First-principles data

According to HSE06, Na$_{5}$InF$_{8}$ in C2/m has a volume of the unit cell (28 atoms) of 422.5 Å³ and a volume per atom of 15.09 Å³. According to PET-OMAD-S (machine-learned potential), AlIn$_{2}$P$_{2}$As in I$\bar{4}$m2 has a volume of the unit cell (12 atoms) of 293.5 Å³.